orthorhombic Fe₃Al₂(100) surface (space group Fdd2), thickness t = 8.6 Å; MEAM (force field) (remark: doubtful: the cells may differ in a second way, such as a distortion that only some of them made, so their differences needn't come from the stated change); E_surf: 1.61 J/m²
rhombohedral Cs₄PI (space group R-3m); HSE06; calculated band gap: 0.46 eV